Computed values

When SnIr2Zr2Te (space group P-4m2) is calculated with r²SCAN, the volume of the unit cell is 127.4 Å³ and the number of atoms in the cell is 6.

We ran GGA-PBE on GaFeLuO4 (space group Cm) and found that its unit-cell volume (Z = 2) is 172.7 Å³.

We ran GGA-PBEsol on Ti2BiKO6 (space group P4/mmm) and found that its unit cell volume is 117.6 Å³ and its number of formula units Z is 1.

We ran r²SCAN on PuLi2SbSe4 (space group P2/m) and found that its volume of the unit cell (8 atoms) is 191.2 Å³.